Simulation summary

According to LDA, ZnHgTe2 (No. 156) has a cell volume of 606.8 Å³ and a number of formula units Z of 5.
According to r2SCAN, ordered Ge0.25Si0.75 (No. 156) has a conventional cell volume (4 atoms) of 82.71 Å³.
According to PBEsol, CoLaSi (No. 129) has a volume of the unit cell (6 atoms) of 114.6 Å³.
At the BEEF-vdW level, PtBa2H4 (No. 139) shows a conventional cell volume (Z = 2) of 254.2 Å³ and a volume per atom of 18.16 Å³.
According to HSE06, TiCuAl3 (P3m1) has a unit cell volume of 82.60 Å³ and a number of atoms in the cell of 5.
At the r2SCAN level, Ga8PtNiIr2Sr4 (No. 8) shows a conventional cell volume of 677.7 Å³ and a number of atoms in the cell of 32.
According to PBE, rock-salt potassium iodide has a unit cell volume of 369.6 Å³ and a number of atoms in the cell of 8.
According to PBEsol, WZrN2 (No. 174) has a cell volume of 137.4 Å³, a number of formula units Z of 3 and a volume per atom of 11.45 Å³.
At the PBEsol level, NiCrLa2O6 (No. 148) shows a volume of the unit cell (hexagonal axes) of 340.3 Å³ and a number of atoms in the cell of 30.
According to SevenNet-l3i5 (machine-learned potential), GaTl2In3Pd6 (No. 65) has a unit cell volume of 442.9 Å³, a number of formula units Z of 2 and a volume per atom of 18.45 Å³.
At the r2SCAN level, InZr4C2S (No. 187) shows a volume of the unit cell of 135.8 Å³, a number of formula units Z of 1 and a volume per atom of 16.97 Å³.
At the r2SCAN level, A15 AuTa3 shows a unit cell volume (8 atoms) of 141.9 Å³.
According to r2SCAN+rVV10, NaH4I (No. 71) has a unit-cell volume (12 atoms) of 246.7 Å³.
According to r2SCAN+rVV10, IrSbTe (No. 198) has a unit cell volume (Z = 4) of 265.1 Å³.
At the PET-OMat-S (machine-learned potential) level, Ta7Ge (No. 200) shows a volume of the unit cell (8 atoms) of 144.4 Å³.
At the PET-MAD-S 1.6 (machine-learned potential) level, AlGa4N2As3 (No. 160) shows a unit cell volume (hexagonal axes) of 529.1 Å³, a number of atoms in the cell of 30 and a volume per atom of 17.64 Å³.
According to r2SCAN+U, NbTa3Cu2O11 (No. 15) has a volume of the unit cell of 837.1 Å³ and a number of atoms in the cell of 68.
According to PET-OMat-S+D3(BJ) (machine-learned potential), ordered In0.8Al0.2As0.4Sb0.6 (No. 160) has a conventional cell volume (hexagonal axes, 30 atoms) of 936.8 Å³ and a volume per atom of 31.23 Å³.
According to optPBE-vdW, MgAs2 (No. 33) has a volume of the conventional unit cell of 334.7 Å³ and a number of atoms in the cell of 12.
According to r2SCAN+rVV10, NbScSe4 (No. 13) has a conventional cell volume of 287.5 Å³, a number of formula units Z of 2 and a volume per atom of 23.96 Å³.
According to r2SCAN, CuCa2N2 (No. 139) has a volume of the conventional unit cell of 154.0 Å³, a number of atoms in the cell of 10 and a volume per atom of 15.40 Å³.
At the MACE-MPA-0 (machine-learned potential) level, Na2CdTiO4 (I-4) shows a volume of the conventional unit cell of 250.6 Å³ and a number of atoms in the cell of 16.
At the r2SCAN+rVV10 level, BiYCl6 (No. 11) shows a unit cell volume of 385.1 Å³, a number of formula units Z of 2 and a volume per atom of 24.07 Å³.
At the LDA level, BiAuKRb (No. 40) shows a unit cell volume of 542.4 Å³, a number of formula units Z of 4 and a volume per atom of 33.90 Å³.